| compound | symmetry | system | method | remark | result |
|---|---|---|---|---|---|
| rubidium copper silver selenide (RbCuAg₂Se₂) | #12 | - | GGA-PBEsol | - | minimum optical phonon frequency ω_min at the Γ point (imaginary modes negative) 48.40 cm^-1; average high-frequency dielectric constant 5.700; isotropically averaged refractive index n(λ → ∞) 2.387 |
| platinum arsenide (PtAs) | #164 | - | PET-OMat-S (machine-learned potential) | - | minimum optical phonon frequency ω_min at the Γ point (imaginary modes negative) 86.70 cm^-1 |
| lead silicide (PbSi₃) | #156 | - | GGA-PBEsol | - | minimum optical phonon frequency ω_min at the Γ point (imaginary modes negative) 51.72 cm^-1 |
| Ba₃Cl₂IP₃Sr₃ | #8 | (001) in-plane biaxial strain of -3.6% | r²SCAN | - | minimum optical phonon frequency ω_min at the Γ point (imaginary modes negative) 60.41 cm^-1 |
| GeSbZr | #129 | - | HISS | - | minimum optical phonon frequency ω_min at the Γ point (imaginary modes negative) 103.2 cm^-1 |
| Ti₆Cd₂Cu intermetallic | #69 | - | r²SCAN | - | minimum optical phonon frequency ω_min at the Γ point (imaginary modes negative) 86.04 cm^-1 |
| molybdenum ruthenium silicide (MoRu₂Si) | #123 | - | PET-MAD-S 1.6 (machine-learned potential) | - | minimum optical phonon frequency ω_min at the Γ point (imaginary modes negative) 130.9 cm^-1 |
| C₂HgN₂S₂ | #12 | pressure: 2 GPa | r2SCAN+D3(BJ) | - | minimum optical phonon frequency ω_min at the Γ point (imaginary modes negative) 27.66 cm^-1 |
| calcium platinum nitride (CaPtN) | #131 | (110) in-plane biaxial strain of +3% | PET-MAD-S 1.6 (machine-learned potential) | - | minimum optical phonon frequency ω_min at the Γ point (imaginary modes negative) 46.96 cm^-1 |
| AlAsGa₃N₃ | #6 | (001)-plane biaxial strain: +2.4%, cell clamped out of plane | GGA-PBEsol | - | minimum optical phonon frequency ω_min at the Γ point (imaginary modes negative) 69.64 cm^-1 |
| CaCd₄Zn₂ intermetallic | #139 | - | GGA-PBEsol | - | minimum optical phonon frequency ω_min at the Γ point (imaginary modes negative) 44.96 cm^-1; ab-plane electron-phonon resistivity at 300 K 14.80 μΩ·cm; phonon resistivity ρ_ph parallel to c at T = 300 K 13.15 μΩ·cm; electron-phonon coupling parameter 0.392; electron MFP at 300 K 11.04 nm |
| L12 MnPt₃ | #221 | - | r²SCAN | - | minimum optical phonon frequency ω_min at the Γ point (imaginary modes negative) 118.8 cm^-1 |
| CdZn3Se3Te | P3m1 | +1.5% uniaxial strain along [11-20], other dimensions held | optPBE-vdW | - | minimum optical phonon frequency ω_min at the Γ point (imaginary modes negative) 26.70 cm^-1 |
| MgScTi intermetallic | #156 | at the lattice parameters of MgScZr | PET-MAD-S 1.6 (machine-learned potential) | - | minimum optical phonon frequency ω_min at the Γ point (imaginary modes negative) 88.45 cm^-1 |
| ordered SnS₁.₅Te₀.₅ | #31 | - | rVV10 | - | minimum optical phonon frequency ω_min at the Γ point (imaginary modes negative) 13.80 cm^-1 |
| IrRhIn₂ intermetallic | #47 | - | PET-MAD-S 1.6 (machine-learned potential) | doubtful: it relaxed to a cell whose proportions differ from the given one's by over 8% | minimum optical phonon frequency ω_min at the Γ point (imaginary modes negative) 100.6 cm^-1 |